Computed values

According to DFT-HSE06, SiGe (space group P63mc, no. 186) has a unit-cell volume (12 atoms) of 256.4 Å³ and a volume per atom of 21.37 Å³.
According to r2SCAN+D3(BJ), GeSbTe3 (space group R-3, no. 148) has a unit-cell volume (hexagonal axes, 30 atoms) of 974.5 Å³.
At the PET-OMat-S (machine-learned potential) level, NbAl3 (space group Cmmm, no. 65) shows a unit-cell volume (Z = 2) of 132.8 Å³.
According to DFT-r2SCAN, SrCaFeO3Cl (space group P4/nmm) has a unit-cell volume of 208.6 Å³ and a number of formula units Z of 2.
At the DFT-r2SCAN level, Dy3CuGeSe7 (space group P63, no. 173) shows a unit-cell volume of 559.4 Å³ and a number of formula units Z of 2.
According to DFT-PBEsol, AlNbCN (space group P4/mmm, no. 123) has a unit-cell volume of 40.13 Å³ and a number of formula units Z of 1.
According to r2SCAN+rVV10, Mg5N2S2 (space group P-3m1, no. 164) has a unit-cell volume (9 atoms) of 125.7 Å³ and a volume per atom of 13.97 Å³.
According to DFT-PBEsol, ScNiP (space group Pnma, no. 62) has a unit-cell volume of 162.6 Å³ and a number of formula units Z of 4.